First-principles data

Q: What does r2SCAN+U+rVV10 give for WMo2Br12 (space group P-31m)?
A: The Neel temperature is 24 K, the mean-field ordering temperature is 55 K, the asymptotic Curie temperature is -47 K, the total magnon bandwidth W_mag is 9.7 meV and the spin-wave velocity v_sw (maximum) is 4.2 km/s.

Q: What does r2SCAN+U give for CoCsF3 (space group C2/m, No. 12)?
A: The Neel temperature is 55 K, the mean-field ordering temperature is 97 K, the asymptotic Curie temperature is -25 K, the total magnon bandwidth W_mag is 21 meV and the spin-wave velocity v_sw (maximum) is 2.9 km/s.
Experiment gives CoCsF3 (R-3m) a Néel temperature of 8 K and a Curie-Weiss temperature of -62 K.